DFT results

MgCrIn5 (P4/mmm) by DFT-r2SCAN => total spin moment 3.80 μB per formula unit
LiNbO3-type InFeO3 by DFT-r2SCAN (remark: not the ground state) => magnetic moment 5.0 μB per formula unit
KCu5S3 (P2/m) by r2SCAN+rVV10 => magnetic moment 0.00 μB/formula unit
Nb5B6 (Cmmm) by DFT-r2SCAN => net magnetic moment per formula unit 0.00 μB
MnTe (Fm-3m) by DFT-PBEsol (remark: not the ground state) => total spin moment 4.20 μB/formula unit
In2NbO3 (P21/c) by DFT-r2SCAN => magnetic moment 0.00 μB per formula unit
SrAl2GeO6 (C2/m) by DFT-r2SCAN => net moment per formula unit 0.00 μB
NiVAsO6 (P-31c) by r2SCAN+U => net magnetic moment per formula unit 0.00 μB
LaYAl2O6 (Imm2) by DFT-HSE06 => net magnetic moment 0.00 μB/formula unit
BaPt2Ag2 (I4/mmm) by DFT-PBE => total spin moment 0.00 μB per formula unit
Y2CdO4 (Fd-3m) by DFT-r2SCAN => net moment 0.00 μB per formula unit
Dy3Ni6Si2 (Im-3m) by DFT-r2SCAN (remark: 4f moments left out) => net moment per formula unit 0.00 μB